Calculated properties

C13H14BrNO3 in C2 | r2SCAN+rVV10 | energy above hull 235 meV/atom | cohesive energy 4.84 eV/atom | density 1.69 g/cm³
K₃LiU₂Se₆ in C2/m | r2SCAN+rVV10 | nearest neighbours (U–Se) 2.84 Å | nearest neighbours (Li–Se) 2.93 Å | nearest neighbours (K–Se) 3.23 Å
K₄Mg₂TiNiAs₄ in I222 | DFT (r2SCAN) | energy of formation -0.7 eV per atom
Sr₂Ca₂As₂O in I4/mmm | r2SCAN+rVV10 | mean phonon frequency (Sr) 108 cm-1 | mean phonon frequency (Ca) 205 cm-1 | mean phonon frequency (As) 130 cm-1 | mean phonon frequency (O) 343 cm-1
Zn₆S₅Te in R3 | DFT-PBEsol | energy of formation -0.7 eV per atom
Hf2ZrCN2 in P3m1 | OFR2 | density of states within about 0.2 eV of the Fermi level 0.270 states/eV per atom
RhPt₂Cu in R3̄m | DFT (r2SCAN) | permittivity at 633 nm (ε1) -19 | permittivity at 633 nm (ε2) 22
CsNa2P in R-3m | hybrid DFT (HSE06) | calculated band gap 0.8 eV
C₁₈H₃₆N₈O₈S₂ in P1̄ | r2SCAN+rVV10 | elastic constant (C11) 33.7 GPa | elastic constant (C12) 21.8 GPa | elastic constant (C13) 22.0 GPa | elastic constant (C22) 64.0 GPa | elastic constant (C23) 32.2 GPa | elastic constant (C33) 34.0 GPa
YSF in R-3m, at 600 K | DFT (r2SCAN) | frequency below which heat is carried in 100 nm grains (50%) 76 cm-1 | frequency below which heat is carried in 100 nm grains (90%) 189 cm-1
ZrTi6Sn4 in R-3m, -1% biaxial strain in the (0001) plane | PET-MAD-S 1.6 (machine-learned potential) | volume 19 Å³ per atom
Al₂AsP in P4̄m2, (113) facet | DFT (r2SCAN) | surface energy 1.2 J/m²
YCo₄Al in P6̄m2 | DFT (r2SCAN) | volume 14 Å³ per atom
FeOCl-type TiNBr, substitutional oxygen on the nitrogen site, assuming phase equilibrium with the bulk decomposition products | r2SCAN+rVV10 with HSE06 band edges (remark: further charges may be stable) | formation energy with Fermi level at valence band top (charge +1) -1.64 eV | formation energy with Fermi level at valence band top (charge 0) -0.05 eV
Sm₂O₂(CO₃) in Cmcm | DFT (r2SCAN) | volume 13 Å³ per atom
2H delafossite CuInO₂, indium-on-copper antisite | hybrid DFT (HSE06) (remark: further charges may be stable) | transition level above valence band (+2/+1) 0.34 eV | transition level below conduction band (+2/+1) 1.34 eV | transition level above valence band (+1/0) 1.16 eV | transition level below conduction band (+1/0) 0.52 eV
Pb2Al2O5 in Pbcn | hybrid DFT (HSE06) | volume 16 Å³ per atom
cubic TiC(100)/hexagonal CuI(101̄0) | r2SCAN+rVV10 | shortest distance across 1.92 Å | interface dipole -0.48 eV
Rb₅CoO₂Se in P4/mmm | r2SCAN+rVV10 | energy of formation -1.2 eV per atom
ScZrRu₂ in Fm3̄m | DFT (r2SCAN) | shear modulus 83 GPa | Young's modulus 215 GPa
Cu₄Ga₃AlSe₈ in P1 | DFT (r2SCAN) | energy of formation -0.6 eV per atom
Ru₅Pt₄ in I4/mmm | DFT (r2SCAN) | electrons per atom (filled shells, Ru 4d) 7.2 | band centre from the Fermi level (filled shells, Ru 4d) -3.20 eV | electrons per atom (filled shells, Pt 5d) 8.8 | band centre from the Fermi level (filled shells, Pt 5d) -4.12 eV
Ti₃N₅ in P4/nmm | DFT (r2SCAN) | energy of formation -1.4 eV per atom
Mg₃Y₄Fe₂ in P2/m | DFT-PBEsol | volume 23 Å³ per atom